First-principles data

Calculations on a substitutional F impurity at the Te site in ScSbTe3 (space group Pnma) (growth environment most conducive to this defect, lattice site 4c (0.49, 0.25, 0.62)) with r2SCAN+rVV10 with HSE06 band edges yield a ΔE_f(q = +1) with the Fermi energy at the VBM of 0.62 eV, a ΔE_f(q = 0) with the Fermi energy at the VBM of 1.55 eV and a ΔE_f(q = -1) with the Fermi energy at the VBM of 2.23 eV.

Calculations on Y3Ni3Al (space group Cmcm) with r2SCAN yield a 44 component of the elastic stiffness tensor in Voigt notation of 31.8 GPa, a 55 component of the elastic stiffness tensor in Voigt notation of 27.8 GPa and a 66 component of the elastic stiffness tensor in Voigt notation of 28.8 GPa.

With r2SCAN, we obtain for CuZnP2O7 (space group P-1) an electron DOS mass m_de of 13 m0, an effective density of states for electrons at room temperature of 1.2e+21 per cm³, an energy distance to the next-lowest conduction band with the same spin orientation of 0.00 eV, a m_h of 21 m0, a density-of-states mass m_d* for holes of 16 m0 and an effective density of states at the valence band edge at room temperature of 1.7e+21 per cm³.

With r2SCAN+U, we obtain for La4CuZnRh2O12 (space group P-1) a local magnetic moment on Cu of 0.68 Bohr magnetons.

Calculations on a substitutional N impurity at the Se site in BaCu2GeSe4 (space group P3_121) (Wyckoff 6c, x = 0.11, y = 0.77, z = 0.5) with HSE06 yield an acceptor ionization energy (0/−) of 0.32 eV and an acceptor level (0/−) below E_c of 1.35 eV.

With HSE06+SOC, we obtain for Tl2CdGeTe4 (space group I-42m) a 300 K intrinsic carrier concentration of 1.4e+14 per cm³, a 600 K intrinsic carrier concentration of 1.4e+17 per cm³ and a 900 K intrinsic carrier concentration of 2e+18 per cm³.

Calculations on tricobalt nitride (space group P6_322) (at T = 300 K) with r2SCAN yield a median mean free path (MFP) of heat-conducting phonons of 20 nm, a median speed of heat-carrying phonons of 2.6 km s⁻¹ and a thermal-conductivity-weighted median phonon lifetime of 8.9 ps.

With r2SCAN, we obtain for InAlSi2S6 (space group I4/mcm) a ρ_calc of 2.43 g/cm3, an energy above the convex hull of competing phases of 21 meV/atom and an atomisation energy per atom of 4.14 eV/atom.

Calculations on a film of MoO3(100) on Cu2ZnSiS4(010) with r2SCAN+rVV10 yield a work per unit area to separate the interface into two free surfaces of 0.248 J m-2, a minimum interfacial distance of 2.95 Å and a dipole-induced potential shift at the interface of 0.998 eV.

With r2SCAN, we obtain for Ca2AgAu4Sn3 (space group P-4m2) a resistivity–mean free path product along the worst axis of 22.7 ×10⁻¹⁶ Ω m².

Calculations on Ba5Y8Mn4O21 (space group I4/m) with HSE06 yield a calculated energy gap of 3.2 eV.

Calculations on RhAu4 (space group I4/m) with r2SCAN yield a L* of 84, a CIELAB a* of 0.00, a CIELAB yellow-blue coordinate b* of 3 and a colour coordinate C* (CIELAB) of 3.